Computed values

orthorhombic Sr4CuGa3 (space group Pmm2, orthorhombic); r²SCAN; resistivity times mean free path along worst axis: 73.0 ×10⁻¹⁶ Ω m²
orthorhombic Pb2CdSeTe2 (space group Imm2, orthorhombic); GGA-PBEsol; volume: 29.5 Å³/atom
orthorhombic Ta2BC (space group Pmmn, orthorhombic); r²SCAN; volume: 11.2 Å³/atom
Pt4SnGe3Te4 (space group R3), temperature: 300, bands: hse06, carriers: holes, doping: 19; strained cells' stresses (r2SCAN+rVV10); longitudinal modulus, as AMSET was given it: 217 GPa
monoclinic RbAuS3 (space group C2/c, monoclinic); r2SCAN+rVV10; calculated band gap: 2.08 eV
tetragonal BaEuAg2Se2F2 (space group P4mm, tetragonal), 151Eu Mössbauer effect; r²SCAN; isomer shift against EuF3 (Eu): -13.9 mm/s; quadrupole coupling (Eu): 10.25 mm/s; field gradient Vzz (Eu): 8.15 ×10²¹ V/m²; field gradient's asymmetry (Eu): 0.00
crystalline MoN on amorphous ZrO2; r²SCAN (remark: a learned potential made the glass); work function of the parted electrode: 4.930 eV; unrelaxed work of separation: 2.594 J/m²
cubic SrMnAl3 (space group Pm-3m, cubic); r²SCAN; field gradient Vzz (Sr): 0.00 ×10²¹ V/m²; field gradient Vzz (Mn): 0.00 ×10²¹ V/m²; field gradient Vzz (Al): -5.73 ×10²¹ V/m²; field gradient's asymmetry (Al): 0.00; quadrupole coupling size (Al): 20.3 MHz; highest NQR line (Al): 6.09 MHz